Calculated properties

With r2SCAN with HSE06's shift, we obtain for amorphous Si0.46H0.35N0.19 (ρ = 1.956 g/cm³) (remark: a learned potential made the glass; this method failed a lab check: refractive index) an index of refraction at 633 nm of 2.620.